Calculated properties

Compound, Space group, Functional, Energy difference ΔE (non-polar reference minus polar structure) [meV per atom]
BiZnO₃, R3, DFT (r2SCAN), 57.8
Ba2ZnTeSe5, Cmc21, r2SCAN+rVV10, 106